DFT results

We ran r²SCAN+rVV10 on Ca₂InSbP in No. 11 and found that its CIELAB lightness L* is 72, its CIELAB red-green coordinate a* is 4, its color parameter b* is 9 and its colour coordinate C* (CIELAB) is 9. We ran PBEsol+DMFT at 600 K with a fixed double counting on CaLuMn₄Si₄ in No. 123 and found that its percentage of magnetic-ion-derived states at the poorer edge of the DMFT gap Eg, reported as 0 if Eg is zero or set by a wide band is 0.00 %. We ran r²SCAN+rVV10 on MgZrSb in P4/nmm and found that its density is 5.70 g/cm3, its energy relative to the most stable decomposition products is -31 meV/atom, its cohesive energy of the solid is 4.17 eV per atom and its density of states at the Fermi energy is 0.23 per eV per atom. When Y₃Rh₂B₂N₃ in No. 139 is calculated with r²SCAN, the CIELAB lightness L* is 64, the CIELAB red-green coordinate a* is 3, the color parameter b* is 1 and the colour coordinate C* (CIELAB) is 3.